Simulation summary

When C6H3F3 in #15 is calculated with r2SCAN+rVV10, the effective mass of electrons along the crystallographic b axis is 4.7 mₑ, the electron effective mass in a direction tilted 6 degrees from the a axis is 5.0 mₑ and the electron effective mass along a direction 6° from the reciprocal axis c* is 9.4 mₑ.
We ran r2SCAN on PrSmO2Cl2 in #99 and found that its electron effective mass in the ab plane is 0.46 mₑ and its effective mass of electrons along the crystallographic c axis is 0.73 mₑ.
When Li2MoSiN4 in #82 is calculated with r2SCAN, the electron effective mass in the ab plane is 1.1 mₑ and the effective mass of electrons along the crystallographic c axis is 0.80 mₑ.
When Li3Y3SnS8 in R-3m is calculated with r2SCAN, the electron effective mass in the ab plane is 0.27 mₑ and the effective mass of electrons along the crystallographic c axis is 0.72 mₑ.
When Sc2S3 in #148 is calculated with r2SCAN, the electron effective mass in the ab plane is 1.0 mₑ and the effective mass of electrons along the crystallographic c axis is 2.5 mₑ.
When Na3Y3ZrS8 in #166 is calculated with r2SCAN, the electron effective mass in the ab plane is 0.64 mₑ and the effective mass of electrons along the crystallographic c axis is 1.9 mₑ.
We ran r2SCAN+rVV10 on TlSr2AcS4 in #10 and found that its electron effective mass along [101] is 0.37 mₑ, its effective mass of electrons along the crystallographic b axis is 0.37 mₑ and its electron effective mass along [10−1] is 4.5 mₑ.
We ran r2SCAN on Li3Al(BO3)2 in #2 and found that its electron effective mass at 11° from [111] is 0.49 mₑ, its electron effective mass at 24° from [10−1] is 0.66 mₑ and its electron effective mass at 14° from [1−11] is 0.77 mₑ.
When Rb3Y2PuSe6 in #12 is calculated with r2SCAN+rVV10, the effective mass of electrons along the crystallographic b axis is 6.7 mₑ and the electron effective mass in a direction tilted 8 degrees from the a axis is 31 mₑ.
We ran r2SCAN+U on InCrSbO6 in #102 and found that its electron effective mass in the ab plane is 5.9 mₑ and its effective mass of electrons along the crystallographic c axis is 18 mₑ.
We ran r2SCAN+rVV10 on K8As2Te in #71 and found that its effective mass of electrons along the crystallographic b axis is 0.21 mₑ, its effective electron mass in the a direction is 0.22 mₑ and its effective mass of electrons along the crystallographic c axis is 0.23 mₑ.
We ran r2SCAN on Ba2Sr(AsO4)2 in #166 and found that its electron effective mass in the ab plane is 0.45 mₑ and its effective mass of electrons along the crystallographic c axis is 0.42 mₑ.
When K4Mg3F10 in #139 is calculated with r2SCAN, the electron effective mass in the ab plane is 0.59 mₑ and the effective mass of electrons along the crystallographic c axis is 1.5 mₑ.
When C6H4Ag2N8 in #33 is calculated with r2SCAN+rVV10, the effective mass of electrons along the crystallographic b axis is 2.6 mₑ, the effective electron mass in the a direction is 8.3 mₑ and the effective mass of electrons along the crystallographic c axis is 20 mₑ.
We ran r2SCAN+U on La4MgMo2O12 in P-1 and found that its electron effective mass at 15° from [11−1] is 2.7 mₑ, its electron effective mass at 15° from [111] is 3.8 mₑ and its electron effective mass at 9° from [1−10] is 14 mₑ.
When Na4TlBr5 in #71 is calculated with r2SCAN+rVV10, the effective electron mass in the a direction is 0.65 mₑ and the effective mass of electrons along the crystallographic b axis is 0.85 mₑ.